Compound & Space group & Case & Functional & Result \\
\hline
Ag2ZnF4 & Aem2, orthorhombic & - & HSE & computed band gap 2.80 eV \\
potassium chromium disulfide & P-3m1, trigonal & (11-20) slab, slab thickness = 3.6 Å & HSE06+SOC & largest spin moment on one atom 3.115 μB; largest orbital moment on one atom, in size 0.044 μB \\